DFT results

Y2Au3Zn6 (P-62m) by r2SCAN -> average atomic basin volume of yttrium from Bader analysis 16.0 Å3, average atomic basin volume of gold from Bader analysis 26.8 Å3, average atomic basin volume of zinc from Bader analysis 15.6 Å3
C3N3Cl3 (C2/c) by r2SCAN+rVV10 -> hole effective mass along [100] 1.2 m_e, hole eff. mass (b direction) 2.0 m_e, hole effective mass m_h* normal to the (001) plane 43 m_e
Ta3Sn/AlGaN2(0001) by r2SCAN with HSE06 band edges (remark: this method failed its lab check) -> Schottky barrier height for electrons 0.76 eV, Schottky barrier height for holes 3.43 eV
Cu5FeO8 (F-43m) by r2SCAN+U shifted to the HSE06 gap -> α at 589 nm (direct transitions only) 47 per μm, ideal solar cell efficiency for a 0.5 μm thick absorber with direct absorption only 18.6 %